At the r2SCAN level, SrPt2Sb2 in C2/m, No. 12 shows a permittivity at 633 nm (ε1) of 0.57 and a permittivity at 633 nm (ε2) of 18.